Crystal, Symmetry, Method, Result
Ga3PSb2, "P3m1, no. 156", DFT (PBE), unit cell volume (6 atoms) 162.6 Å³
LiScTe2, "P-3m1, no. 164", r2SCAN+rVV10, unit cell volume (4 atoms) 102.1 Å³
Ba2Al2O5, "P4/mmm, no. 123", r2SCAN meta-GGA, unit cell volume (Z = 1) 119.8 Å³
monoclinic GaAlO3, C2/m, SevenNet-0 (machine-learned potential), unit cell volume (20 atoms) 203.6 Å³; volume per atom 10.18 Å³
InZn5, "P4/mmm, no. 123", PET-OMAD-S (machine-learned potential), unit cell volume 96.53 Å³; number of formula units Z 1
SrAuBi, "P6_3/mmc, no. 194", DFT (PBE), unit cell volume (6 atoms) 184.9 Å³
Y2NBr3, "C2/m, no. 12", SevenNet-l3i5+D3(BJ) (machine-learned potential), unit cell volume (Z = 4) 612.0 Å³
Hg2SSe, P-4m2, r2SCAN meta-GGA, unit cell volume 111.0 Å³; number of formula units Z 1; volume per atom 27.76 Å³
TlAlSiO4, "P6_3, no. 173", DFT (PBE), unit cell volume (14 atoms) 218.6 Å³
Mg3Y4Fe2, "P2/m, no. 10", MACE-MPA-0 (machine-learned potential), unit cell volume 222.2 Å³; number of atoms in the cell 9
GaP, "P-6m2, no. 187", optB88-vdW, unit cell volume 36.84 Å³; number of atoms in the cell 2; volume per atom 18.42 Å³
Sn3As4, P-43m, revTPSS, unit cell volume 192.6 Å³; number of atoms in the cell 7; volume per atom 27.52 Å³
CoPd, "Fd-3m, no. 227", DFT (PBE), unit cell volume 427.5 Å³; number of atoms in the cell 32
Gd2CdSe4, "I-42d, no. 122", r2SCAN meta-GGA, unit cell volume 801.9 Å³; number of atoms in the cell 28
YNbGe, "P4/nmm, no. 129", r2SCAN meta-GGA, unit cell volume (6 atoms) 127.5 Å³
Hf2MnZn, P4/mmm, r2SCAN meta-GGA, unit cell volume 71.32 Å³; number of formula units Z 1; volume per atom 17.83 Å³